According to MACE-MPA-0 (machine-learned potential), Mg₂CdZnO₄ (space group P4mm) has a unit cell volume (8 atoms) of 88.83 Å³.

At the MACE-MPA-0 (machine-learned potential) level, VB (vanadium monoboride) (space group I4₁/amd) shows a unit cell volume of 145.2 Å³ and a number of atoms in the cell of 16.

At the r²SCAN+rVV10 level, La₂IrAs (space group Fm-3m) shows a unit cell volume of 388.6 Å³, a number of atoms in the cell of 16 and a volume per atom of 24.29 Å³.

According to PET-OMat-S (machine-learned potential), BaPdTe (space group I41md) has a unit cell volume of 362.2 Å³ and a number of formula units Z of 4.

According to GGA-PBEsol, Ba₂RuAu (space group R3m) has a unit cell volume (hexagonal axes) of 438.8 Å³ and a number of formula units Z of 3.

According to HSE06+D3, Ge2TeI2 (space group R-3m) has a unit cell volume (hexagonal axes) of 455.9 Å³ and a number of atoms in the cell of 15.

According to r²SCAN, Fe₂Co₂Al (space group R-3m) has a unit cell volume (hexagonal axes) of 174.3 Å³, a number of atoms in the cell of 15 and a volume per atom of 11.62 Å³.

At the r²SCANh level, CaMgS₂ (space group P2/m) shows a unit cell volume of 184.6 Å³ and a number of formula units Z of 2.